Calculated properties

Rb2BaMo2O8 (R-3m) | DFT (r2SCAN) | calculated minimum direct band gap 5.06 eV
Ba3 Po1 Se2 (P-3m1) | r²SCAN+rVV10 | calculated minimum direct band gap 2.05 eV | calculated band-gap energy (incl. SOC) 1.09 eV
Ge3 S4 Sr1 (Pm) | hybrid DFT (HSE06) | calculated minimum direct band gap 1.22 eV | calculated band-gap energy (incl. SOC) 1.19 eV
Al3 Ca1 O7 Sc1 (P21/c) | hybrid DFT (HSE06) | calculated minimum direct band gap 5.54 eV | density 3.08 g/cm^3
Os1 P8 Ru1 (P-31c) | hybrid DFT (HSE06) | calculated minimum direct band gap 0.61 eV
molybdenum(II) iodide (Cmce) | r²SCAN-L | calculated minimum direct band gap 1.77 eV
Zn2TeS (Cm) | hybrid DFT (HSE06) | calculated minimum direct band gap 2.16 eV
Rb2VCl5 (Fmm2) | hybrid DFT (HSE06) | calculated minimum direct band gap 3.03 eV
BiFeCr2O8 (C2/m) | r²SCAN+U | calculated minimum direct band gap 0.28 eV | calculated band-gap energy (incl. SOC) 0.24 eV
Ca1 Se3 Sn1 (R-3) | hybrid DFT (HSE06) | calculated minimum direct band gap 1.83 eV | calculated band-gap energy (incl. SOC) 1.55 eV | calculated spin-orbit-corrected direct band-gap energy 1.70 eV
Au1 Cs1 Si1 Te3 (P213) | hybrid DFT (HSE06) | calculated minimum direct band gap 1.93 eV
Na2 O6 Ru1 Te1 (R3) | DFT (r2SCAN) | calculated minimum direct band gap 0.72 eV | calculated band-gap energy (incl. SOC) 0.63 eV
Rb4 S4 Zr1 (P42/nmc) | r²SCAN+rVV10 | calculated minimum direct band gap 3.58 eV
C1 Cl6 Cs1 La3 (C2/m) | hybrid DFT (HSE06) | calculated minimum direct band gap 0.86 eV | calculated band-gap energy (incl. SOC) 0.69 eV
Br8 Ca2 Pu1 Tl1 (P2/m) | hybrid DFT (HSE06) | calculated minimum direct band gap 2.65 eV
Mg1 Se4 Tl2 U1 (P2/m) | hybrid DFT (HSE06) | calculated minimum direct band gap 1.86 eV